crystal & space group & system & method & remark & result \\
\hline
AgZnInTe$_{3}$ & Cm, #8 & - & r2SCAN+rVV10 and r2SCAN & - & stiffness matrix element C$_{44}$ 20.0 GPa; stiffness matrix element C$_{55}$ 17.3 GPa; stiffness matrix element C$_{66}$ 11.9 GPa; stiffness matrix element C$_{15}$ -2.0 GPa; stiffness matrix element C$_{25}$ -4.8 GPa; stiffness matrix element C$_{35}$ 6.7 GPa \\
GeIrO4 & Pmma & - & r2SCAN & - & B$_{0}$ 276 GPa \\
indium tellurate & P321, #150 & chromium dopant on an indium site (CrIn), site 3f at 0.71 0 0.5 & r2SCAN with HSE06 band edges & further charges may be stable & E(+2/+1) - E$_{VBM}$ 0.97 eV; E$_{CBM}$ - E(+2/+1) 2.11 eV; E(+1/0) - E$_{VBM}$ 1.74 eV; donor ionization energy (+1/0) 1.34 eV \\
HfNbPtS$_{6}$ & P3m1, #156 & +2% uniaxial strain along [11-20] & rev-vdW-DF2 & - & atomic volume 20.2 Å3/atom \\